Formula, Symmetry, System, Method, Seebeck coefficient with 10¹⁹ electrons per cm³ at 600 K from the bands alone [μV/K], Conductivity mass with 10¹⁹ electrons per cm³ at 600 K [mₑ], Complexity factor with 10¹⁹ electrons per cm³ at 600 K, Peak power factor with electrons at 600 K for 10 fs [μW/(cm K²)], Peak power factor with electrons at 600 K for 10 fs along the best axis [μW/(cm K²)], Ratio of the best axis's peak power factor with electrons at 600 K to the worst axis's at that doping
orthorhombic ordered Cd0.5Zn0.5As, "Pca21, no. 29", "temperature: 600, bands: hse06, doping: 19", "Boltzmann transport at a constant relaxation time (r2SCAN's bands fitted to HSE06's, with spin-orbit coupling)", -355, 0.24, 5.9, 33.1, 41.1, 2.1